* C<sub>18</sub>H<sub>12</sub>N<sub>6</sub>NiS<sub>4</sub> [No. 2]: r2SCAN+rVV10 elastic stiffness constant C<sub>24</sub> -3.8 GPa, elastic stiffness constant C<sub>25</sub> 0.1 GPa, elastic stiffness constant C<sub>26</sub> 1.7 GPa, elastic stiffness constant C<sub>34</sub> -0.3 GPa, elastic stiffness constant C<sub>35</sub> 2.0 GPa, elastic stiffness constant C<sub>36</sub> -0.3 GPa
* K<sub>7</sub>BaY<sub>2</sub>B<sub>15</sub>O<sub>30</sub> [No. 155]: r2SCAN band gap pressure coefficient 35.5 meV/GPa, calculated change in band gap per unit volumetric strain -1.95 eV, calculated volume deformation potential of the minimum direct band gap -1.82 eV, bulk modulus 54.8 GPa
* Li<sub>4</sub>HF<sub>3</sub> [No. 221]: HSE06 bulk elastic modulus 63 GPa
* antiperovskite Mn3PtN [Pm-3m]: r2SCAN elastic stiffness constant C<sub>11</sub> 260 GPa, elastic stiffness constant C<sub>12</sub> 79.3 GPa, elastic stiffness constant C<sub>44</sub> 83.9 GPa
* Pd3Pt2Ni3 [R3m], spins alternating (11-20) planes: PBEsol average DOS within approximately ±0.4 eV of the Fermi level 1.864 states/eV per atom, highest spin magnetic moment among all atomic sites 0.545 μ_B, total energy relative to the FM-initialised calculation 60.24 meV per Ni atom
* BaAu2P4 [Fddd], at 600 K: r2SCAN median heat-carrier speed in the most thermally conductive direction 1.7 km s⁻¹, median relaxation time of heat-carrying phonons along the highest-κ direction 2.1 ps
* Ca<sub>3</sub>SeS<sub>2</sub> [No. 164], n-type carriers: HSE06 with spin–orbit coupling highest power factor normalised by the relaxation time at 300 K 11 ×10¹⁰ W/(m K² s), highest power factor normalised by the relaxation time at 600 K 29 ×10¹⁰ W/(m K² s), highest power factor normalised by the relaxation time at 900 K 53 ×10¹⁰ W/(m K² s)
* Ti<sub>3</sub>Al [No. 194], 300 K: r2SCAN wavenumber below which vibrational modes carry 50% of the heat current 123 cm^-1, wavenumber below which vibrational modes carry 90% of the heat current 231 cm^-1
* CoNiSi [No. 62]: r2SCAN bulk elastic modulus 210 GPa
* LaCu<sub>4</sub>P<sub>3</sub> [No. 123], As on the P site (4-fold site), 1/12 substitution: r2SCAN+D4 average DOS within approximately ±0.4 eV of the Fermi level 0.338 states/eV per atom
* BiMnO<sub>4</sub> [No. 63]: r2SCAN+U occupation n_2p per O atom 4.9, centroid of the occupied O 2p PDOS (E<sub>VBM</sub> = 0) -3.50 eV
* GeTiO<sub>4</sub> [No. 9]: r2SCAN wavenumber of the lowest-lying optical phonon at the Brillouin zone centre (negative if imaginary) 14.44 cm^-1
* LiMg<sub>4</sub>Ru<sub>2</sub>H<sub>13</sub>(10-11) slab [No. 194], top layer MgH, then MgH<sub>3</sub>, from the bulk band edges: r2SCAN surface IP 5.70 eV
* Zn<sub>16</sub>Hf<sub>7</sub>VO<sub>32</sub> [No. 12]: r2SCANh calculated VBM–CBM gap 2.42 eV
* Mg8CuAu2 [C2/m]: r2SCAN heat of formation -0.29 eV atom⁻¹
* Gd2PdSi3 [P6/mmm]: r2SCAN N(E<sub>F</sub>) 0.37 per eV per atom